{"compound": "AgCuAl2", "space_group": "P63mc", "system": "on the lattice of IrCuAl2", "method": "LAK", "electronic density of states near the Fermi level (within about 0.2 eV) [states/eV per atom]": 0.182}
{"compound": "ScCoFeGe₂", "space_group": "I4̄m2", "method": "r²SCAN+rVV10", "electronic density of states near the Fermi level (within about 0.2 eV) [states/eV per atom]": 0.511}
{"compound": "Ba₂PtAu", "space_group": "Amm2", "system": "pressurized to 1.5 GPa", "method": "optB88-vdW", "electronic density of states near the Fermi level (within about 0.2 eV) [states/eV per atom]": 0.512, "Fermi velocity averaged over the Fermi surface [10⁵ m/s]": 5.524}
{"compound": "VGaRu₂", "space_group": "P4/mmm", "method": "LDA", "electronic density of states near the Fermi level (within about 0.2 eV) [states/eV per atom]": 0.449, "Fermi velocity averaged over the Fermi surface [10⁵ m/s]": 3.629}
{"compound": "MnNiGe", "space_group": "P6₃/mmc", "method": "LDA", "electronic density of states near the Fermi level (within about 0.2 eV) [states/eV per atom]": 0.644, "spin polarisation near the Fermi level [%]": -10.75, "maximum site-projected spin moment [Bohr magnetons]": 2.261, "MAE (positive for easy axis) [meV atom⁻¹]": 0.022, "uniaxial magnetocrystalline anisotropy constant Ku (positive for easy axis) [MJ/m³]": 0.306, "μ_orb of the most magnetic element [Bohr magnetons]": 0.011}
{"compound": "Ni₂Te", "space_group": "Cmcm", "system": "under biaxial strain of +1.5% in the (010) plane, other dimensions fixed", "method": "HSE12", "electronic density of states near the Fermi level (within about 0.2 eV) [states/eV per atom]": 0.380}
{"compound": "SrLaZn₃In", "space_group": "P3m1", "method": "r²SCAN", "electronic density of states near the Fermi level (within about 0.2 eV) [states/eV per atom]": 0.618, "polycrystalline shear modulus in the Voigt-Reuss-Hill approximation [GPa]": 24.96, "VRH Young's modulus [GPa]": 63.20, "single-crystal elastic constant C11 [GPa]": 98.28, "single-crystal elastic constant C12 [GPa]": 27.18, "single-crystal elastic constant C13 [GPa]": 27.91}
{"compound": "Ta3MnRu2", "space_group": "P4/mmm", "system": "(110) surface, 6.4 Å film", "method": "GGA-PBEsol", "electronic density of states near the Fermi level (within about 0.2 eV) [states/eV per atom]": 0.891}
{"compound": "LaPt₅As", "space_group": "P4/mmm", "method": "WC", "electronic density of states near the Fermi level (within about 0.2 eV) [states/eV per atom]": 0.375}
{"compound": "HfCuSn", "space_group": "P63mc", "system": "-2% uniaxial strain along [1-100]", "method": "HSE", "electronic density of states near the Fermi level (within about 0.2 eV) [states/eV per atom]": 0.247, "strain-induced change in total energy [meV atom⁻¹]": 4.145, "uniaxial stress σ (positive in tension) [GPa]": -3.579}
{"compound": "Ru₄Ir", "space_group": "R3̄m", "system": "(101̄1) facet, 9.2-Å-thick slab", "method": "GGA-PBEsol", "electronic density of states near the Fermi level (within about 0.2 eV) [states/eV per atom]": 1.280}
{"compound": "CaInAuAl", "space_group": "Cmc2₁", "method": "r²SCAN+SOC", "electronic density of states near the Fermi level (within about 0.2 eV) [states/eV per atom]": 0.325}